According to r2SCAN, CaLa9Y2 (P4/mmm) (remark: metallic, and in good metals electrons carry most of the heat) has a Pugh ratio (K/G) of 1.30, a longitudinal wave velocity of 3.11 km s⁻¹, a speed of sound (transverse waves) of 1.92 km s⁻¹, a mean sound speed of 2.11 km s⁻¹, a TD of 186 K and a κph,min of 0.34 W/(m K).
At the r2SCAN level, Al3BP3Sb (P3m1, No. 156) (at 2 GPa) shows an average DOS within approximately ±0.2 eV of the Fermi level of 0.133 states/eV per atom.